DFT results

| Crystal | Space group | Theory | Result |
|---|---|---|---|
| BaSrSb2As2 | Pm | r²SCAN+rVV10 | energy above hull 7 meV/atom; cohesive energy 3.57 eV/atom; states at Fermi level 0.29 per eV per atom; unenhanced Sommerfeld coefficient 4.02 mJ/(mol K²); density 5.63 g/cm³; formation energy with spin-orbit coupling -0.924 eV/atom |
| tetragonal Sr2MnRh4Ge3 | P-4m2, tetragonal | r2SCAN | energy above hull 12 meV/atom; cohesive energy 4.75 eV/atom; states at Fermi level 0.38 per eV per atom; unenhanced Sommerfeld coefficient 8.9 mJ/(mol K²); density 7.64 g/cm³ |
| tetragonal Sr2PdH6 | I4/mmm, tetragonal | r2SCAN | energy above hull 13 meV/atom; cohesive energy 2.98 eV/atom; states at Fermi level 0.07 per eV per atom; unenhanced Sommerfeld coefficient 1.44 mJ/(mol K²); density 4.58 g/cm³ |
| orthorhombic LaIrAl4 | Pmma, orthorhombic | r2SCAN | energy above hull 44 meV/atom; cohesive energy 4.99 eV/atom; states at Fermi level 0.16 per eV per atom; unenhanced Sommerfeld coefficient 2.28 mJ/(mol K²); density 6.32 g/cm³; formation energy with spin-orbit coupling -0.748 eV/atom |
| tetragonal WPdPt14 | P4/mmm, tetragonal | r2SCAN | energy above hull 20 meV/atom; cohesive energy 5.83 eV/atom; states at Fermi level 1.25 per eV per atom; unenhanced Sommerfeld coefficient 47.0 mJ/(mol K²); density 20.56 g/cm³; formation energy with spin-orbit coupling -0.097 eV/atom |
| orthorhombic Sr3YNi2O8 | Amm2, orthorhombic | r²SCAN+U | energy above hull 31 meV/atom; states at Fermi level 0.07 per eV per atom; unenhanced Sommerfeld coefficient 2.2 mJ/(mol K²); density 5.71 g/cm³ |
| TaPd2Cu2 | C2/m | r2SCAN | energy above hull 24 meV/atom; cohesive energy 5.04 eV/atom; states at Fermi level 0.28 per eV per atom; unenhanced Sommerfeld coefficient 3.30 mJ/(mol K²); density 12.35 g/cm³; formation energy with spin-orbit coupling -0.250 eV/atom |
| monoclinic Y6GeAs2Se3 | C2/m, monoclinic | r2SCAN | energy above hull 6 meV/atom; cohesive energy 5.37 eV/atom; states at Fermi level 0.28 per eV per atom; unenhanced Sommerfeld coefficient 7.9 mJ/(mol K²); density 5.59 g/cm³ |
| tetragonal Ni2RuInC | P4/mmm, tetragonal | r2SCAN | energy above hull 63 meV/atom; cohesive energy 5.15 eV/atom; states at Fermi level 0.47 per eV per atom; unenhanced Sommerfeld coefficient 5.50 mJ/(mol K²); density 9.47 g/cm³ |
| tetragonal La2ScTe2S2 | I4/mmm, tetragonal | r²SCAN+rVV10 | energy above hull 86 meV/atom; cohesive energy 5.45 eV/atom; states at Fermi level 0.56 per eV per atom; unenhanced Sommerfeld coefficient 9.24 mJ/(mol K²); density 5.61 g/cm³; formation energy with spin-orbit coupling -2.041 eV/atom |
| monoclinic Zr2TiNi2Pd2As4 | Pm, monoclinic | r2SCAN | energy above hull 32 meV/atom; cohesive energy 4.93 eV/atom; states at Fermi level 0.16 per eV per atom; unenhanced Sommerfeld coefficient 4.3 mJ/(mol K²); density 7.79 g/cm³ |
| orthorhombic Au3Ga2 | Pnma, orthorhombic | r2SCAN | energy above hull 0.0 meV/atom; cohesive energy 3.38 eV/atom; states at Fermi level 0.25 per eV per atom; unenhanced Sommerfeld coefficient 2.90 mJ/(mol K²); density 13.44 g/cm³; formation energy with spin-orbit coupling -0.201 eV/atom |